trigonal Li₂LaS₃ in P3̄m1, #164 was studied in r2SCAN meta-GGA, where its calculated E_g equals 0.00 eV.
monoclinic K₂Sc₂UTe₆ in C2/m, #12 was studied in HSE06 hybrid DFT, where its calculated E_g equals 1.55 eV.
Within HSE06 hybrid DFT, triclinic C₂₆H₁₈Mn₄N₂₀O₁₀ in P1̄, #2 is found to have a calculated E_g of 0.41 eV.
rhombohedral KTaO₂ in R3m, #160 was studied in r2SCAN meta-GGA, where its calculated E_g equals 1.68 eV.
Within rVV10, NiPtAl2 in I-4m2 (on the lattice of NiCuAl2) is found to have a calculated E_g of 0.00 eV.
Within HSE12s, orthorhombic Sc₆IrCo₅ in Cmmm, #65 (uniaxial strain ε = +1.5% along [001]) is found to have a calculated E_g of 0.00 eV.
Within HSE06 hybrid DFT, Pd9PtAu2 in P4/mmm is found to have a calculated E_g of 0.00 eV.
Within GGA-PBEsol, Mg4Pt2H in I-42m is found to have a calculated E_g of 0.00 eV.
Within HSE06 hybrid DFT, orthorhombic Ag₇BiCr₈Zr₈S₃₂ in Fmm2, #42 is found to have a calculated E_g of 0.00 eV.
cubic K₆MgBr₈ in Fm3̄m, #225 was studied in HSE06 hybrid DFT, where its calculated E_g equals 5.46 eV.
Within HSE06+D3, ScSiSe3 in R-3 (+1.5% biaxial strain in the (0001) plane) is found to have a calculated E_g of 2.12 eV.
Within HSE06 hybrid DFT, triclinic C₁₁H₉ClN₂O₂ in P1̄, #2 is found to have a calculated E_g of 3.93 eV.